Calculated properties

Formula & Symmetry & System & Method & Remark & Result \\
\hline
Bi2Pd7 & P42/mnm, tetragonal & - & DFT (r2SCAN) & - & states at the Fermi level 0.50 per eV per atom \\
TaZrLaN3 & P21/m, monoclinic & - & hybrid DFT (HSE06) & - & calculated band gap with spin-orbit coupling 0.00 eV \\
MoGaO4F & P4/nmm, tetragonal & - & DFT (r2SCAN) & - & mean Bader charge (Ga) 2.16 e; mean Bader charge (Mo) 2.81 e; mean Bader charge (O) -1.04 e; mean Bader charge (F) -0.79 e \\
La2Fe2Ni15 & R-3m & - & DFT (r2SCAN) & - & electrons per atom (filled shells, La 5d) 2.5; band centre from the Fermi level (filled shells, La 5d) -2.92 eV; electrons per atom (filled shells, La 4f) 0.2; band centre from the Fermi level (filled shells, La 4f) -1.91 eV; electrons per atom (filled shells, Fe 3d) 6.6; band centre from the Fermi level (filled shells, Fe 3d) -3.28 eV \\
Sr2Bi2O2S3 & C2/m & holes & r2SCAN + SOC & - & Seebeck coefficient at 300 K (doping 1e+18 per cm³) 446 μV/K; Seebeck coefficient at 300 K (doping 1e+19 per cm³) 254 μV/K; Seebeck coefficient at 300 K (doping 1e+20 per cm³) 109 μV/K; Seebeck coefficient at 300 K (doping 1e+21 per cm³) 41 μV/K \\
Ir4NbCa2Ge3 & P-4m2, tetragonal & - & DFT (r2SCAN) & - & resistivity times mean free path along worst axis 78.3 ×10⁻¹⁶ Ω m² \\
amorphous In6Se67S27 & - & - & r2SCAN+rVV10 & a learned potential made the glass & harmonic heat capacity (500 K) 0.355 J/(g K); harmonic heat capacity (600 K) 0.358 J/(g K) \\
RhSiTe & P21/c, monoclinic & - & DFT (r2SCAN) & - & energy above hull 18 meV/atom; cohesive energy 4.68 eV/atom; density 7.43 g/cm³; formation energy with spin-orbit coupling -0.545 eV/atom \\
film of AlLaO3 on GaAs (100) & - & - & r2SCAN with hybrid band edges & a learned potential made the glass; this method failed its lab check & hole barrier 2.63 eV; photoemission threshold 3.37 eV \\
GaGeF5 & Immm & holes & r2SCAN + SOC & - & Seebeck coefficient at 300 K (doping 1e+18 per cm³) 663 μV/K; Seebeck coefficient at 300 K (doping 1e+19 per cm³) 465 μV/K; Seebeck coefficient at 300 K (doping 1e+20 per cm³) 272 μV/K; Seebeck coefficient at 300 K (doping 1e+21 per cm³) 105 μV/K \\
cubic CdS (110) on trigonal HfSe2 (0001) & - & - & r2SCAN+rVV10 with HSE06 band edges & - & valence offset (film less substrate) -0.74 eV; conduction offset (film less substrate) 0.38 eV \\
NaCl-type NdSb (100) on top of cubic CdS (110) & - & - & r2SCAN+rVV10 & - & shortest distance across 2.74 Å; interface dipole -0.71 eV \\
TeO3 & C2, monoclinic & - & DD-r2SCANH with spin-orbit coupling & - & excess of the least direct gap over the band gap by DD-r2SCANH 0.14 eV \\
SrRuGe3 & I4mm & 99Ru Mössbauer spectrum & DFT (r2SCAN) & - & isomer shift against Ru metal (Ru) -0.30 mm/s; quadrupole coupling (Ru) 0.26 mm/s; field gradient Vzz (Ru) 3.31 ×10²¹ V/m²; field gradient's asymmetry (Ru) 0.00 \\
CeAsO4F & Pnma, orthorhombic & - & hybrid DFT (HSE06) & - & calculated band gap 3.26 eV \\
RhGaCuO4 & P4122, tetragonal & - & r2SCAN+U & - & energy above hull 25 meV/atom; density 6.75 g/cm³ \\